First-principles data

Compound	Space group	Theory	Remark	Result
CoPrSi	No. 129	r2SCAN meta-GGA	4f moments left out	net magnetic moment 0.00 μB/formula unit
Tl2Sb2SeS3	No. 2	vdW-DF-cx	-	magnetic moment 0.00 μB per formula unit
Sc5Si6	No. 65	r2SCAN meta-GGA	-	net moment 0.00 μB/formula unit
BaCd(SO4)2	P321	r2SCAN meta-GGA	-	total spin moment 0.00 μB per formula unit